We ran r²SCAN+rVV10 on LaO(NO3) [Pcca] and found that its compression modulus is 68 GPa. We ran r2SCAN meta-GGA on Sc3InS6 [R3] and found that its compression modulus is 86 GPa. When Ba3Zn2Si4 [C2/m] is calculated with r2SCAN meta-GGA, the compression modulus is 53 GPa. We ran SevenNet-l3i5 (machine-learned potential) on Sc2TaPt3 [Immm] and found that its compression modulus is 165 GPa. We ran r2SCAN meta-GGA on In2Nb3Cl9 [C2/m] and found that its compression modulus is 13 GPa. When ScVB3 [Cmcm] is calculated with r2SCAN meta-GGA, the compression modulus is 184 GPa. We ran r2SCAN meta-GGA on CaMg2Co9 [R-3m] and found that its compression modulus is 120 GPa. We ran r2SCAN meta-GGA on Ni3AuAl2 [P4/mmm] and found that its compression modulus is 180 GPa.